intermetallic NdFe4Co (P-6m2) by r2SCAN+DMFT at 600 K with a fixed double counting, paramagnetic, with an assumed rate for phonons -> resistivity at 600 K by DMFT 88 μΩ cm, paramagnet's Seebeck coefficient at 600 K by DMFT 1 μV/K